Calculations on Sr2Ni2Cu [#71] with r²SCAN yield a real part of the dielectric function at 633 nm of -2.1 and an absorptive part ε2 of the complex permittivity for 633 nm light of 13. With r2SCAN+rVV10, we obtain for beta-Sb2Te3 [#12] a real part of the dielectric function at 633 nm of -21 and an absorptive part ε2 of the complex permittivity for 633 nm light of 36. Calculations on Zr4AlC2S [#187] with r²SCAN yield a real part of the dielectric function at 633 nm of 2.6 and an absorptive part ε2 of the complex permittivity for 633 nm light of 14. Calculations on Cu7Au3Ga4 [#12] with r²SCAN yield a real part of the dielectric function at 633 nm of -10 and an absorptive part ε2 of the complex permittivity for 633 nm light of 15. With r²SCAN, we obtain for Hf4GaAl [P4/mcc] a real part of the dielectric function at 633 nm of 2.6 and an absorptive part ε2 of the complex permittivity for 633 nm light of 13. With r²SCAN, we obtain for Ba2Pd4AgSb3 [P-4m2] a real part of the dielectric function at 633 nm of -1.4 and an absorptive part ε2 of the complex permittivity for 633 nm light of 11. Calculations on CuAsO3 [#148] with r²SCAN yield a real part of the dielectric function at 633 nm of 5.4 and an absorptive part ε2 of the complex permittivity for 633 nm light of 2.7. With r²SCAN, we obtain for Sr2CuAu3Zn4 [#115] a real part of the dielectric function at 633 nm of -15 and an absorptive part ε2 of the complex permittivity for 633 nm light of 14. With r²SCAN, we obtain for SrRhZn2Ga [#123] a real part of the dielectric function at 633 nm of 9.5 and an absorptive part ε2 of the complex permittivity for 633 nm light of 12. With r2SCAN+rVV10, we obtain for La2CuSb4 [P-4m2] a real part of the dielectric function at 633 nm of 3.7 and an absorptive part ε2 of the complex permittivity for 633 nm light of 9.2. Calculations on La3Pd4Al4 [#217] with r²SCAN yield a real part of the dielectric function at 633 nm of -4.4 and an absorptive part ε2 of the complex permittivity for 633 nm light of 18. With r²SCAN, we obtain for BaCaPt4 [#216] a real part of the dielectric function at 633 nm of -8.8 and an absorptive part ε2 of the complex permittivity for 633 nm light of 26. Calculations on Mn2Pd8S [#123] with r²SCAN yield a real part of the dielectric function at 633 nm of -1.6 and an absorptive part ε2 of the complex permittivity for 633 nm light of 21. Calculations on Ca2PdPt3Zn4 [#115] with r²SCAN yield a real part of the dielectric function at 633 nm of -9.4 and an absorptive part ε2 of the complex permittivity for 633 nm light of 19. With r²SCAN, we obtain for Ca2MgIr4Sn3 [#115] a real part of the dielectric function at 633 nm of -3.7 and an absorptive part ε2 of the complex permittivity for 633 nm light of 20. With r²SCAN, we obtain for CaMg2BiN [#123] a real part of the dielectric function at 633 nm of 13 and an absorptive part ε2 of the complex permittivity for 633 nm light of 5.8. With r²SCAN, we obtain for LaNi4Sn6 [#42] a real part of the dielectric function at 633 nm of 0.04 and an absorptive part ε2 of the complex permittivity for 633 nm light of 22. Calculations on Cu6Au5Ga [#65] with r²SCAN yield a real part of the dielectric function at 633 nm of -12 and an absorptive part ε2 of the complex permittivity for 633 nm light of 5.7. Calculations on SrCuAu4Sn2 [R-3m] with r²SCAN yield a real part of the dielectric function at 633 nm of -6.4 and an absorptive part ε2 of the complex permittivity for 633 nm light of 18. With r²SCAN, we obtain for CaLa2Pd4As4 [#47] a real part of the dielectric function at 633 nm of 4.8 and an absorptive part ε2 of the complex permittivity for 633 nm light of 14. Calculations on CrNi6Zn [#123] with r²SCAN yield a real part of the dielectric function at 633 nm of -20 and an absorptive part ε2 of the complex permittivity for 633 nm light of 34. Calculations on Ti8ON3 [C2/m] with r²SCAN yield a real part of the dielectric function at 633 nm of 4.2 and an absorptive part ε2 of the complex permittivity for 633 nm light of 20. Calculations on Sr3Ir4Ga2 [#12] with r²SCAN yield a real part of the dielectric function at 633 nm of 3.3 and an absorptive part ε2 of the complex permittivity for 633 nm light of 15. Calculations on ZrTa4Nb5 [P4/mmm] with r²SCAN yield a real part of the dielectric function at 633 nm of -5.9 and an absorptive part ε2 of the complex permittivity for 633 nm light of 11. Calculations on Y4BiPTe2 [#10] with r2SCAN+rVV10 yield a real part of the dielectric function at 633 nm of 6.5 and an absorptive part ε2 of the complex permittivity for 633 nm light of 6.2. Calculations on Hf8C3P2N3 [#164] with r²SCAN yield a real part of the dielectric function at 633 nm of -9.9 and an absorptive part ε2 of the complex permittivity for 633 nm light of 23. With r²SCAN, we obtain for SrCa2Mg2Ga2 [#166] a real part of the dielectric function at 633 nm of -3.8 and an absorptive part ε2 of the complex permittivity for 633 nm light of 19. With r²SCAN, we obtain for Pd2Al13 [#2] a real part of the dielectric function at 633 nm of -29 and an absorptive part ε2 of the complex permittivity for 633 nm light of 29. Calculations on V12RhGe3 [Pmmm] with r²SCAN yield a real part of the dielectric function at 633 nm of -5.9 and an absorptive part ε2 of the complex permittivity for 633 nm light of 32. With r2SCAN+rVV10, we obtain for metacinnabar (HgS) a real part of the dielectric function at 633 nm of 8.1 and an absorptive part ε2 of the complex permittivity for 633 nm light of 3.6. Calculations on DyBe13 [#226] with r²SCAN yield a real part of the dielectric function at 633 nm of 3.5 and an absorptive part ε2 of the complex permittivity for 633 nm light of 17. With r²SCAN, we obtain for MgNi6In8 [#148] a real part of the dielectric function at 633 nm of 4.6 and an absorptive part ε2 of the complex permittivity for 633 nm light of 19.